1. La(CN2)F [Cmcm]: r2SCAN+rVV10 cell volume V 262.2 Å³, number of formula units Z 4
2. SrLa2SnTe2 [P-3m1, trigonal]: r2SCAN volume of the unit cell (Z = 1) 218.3 Å³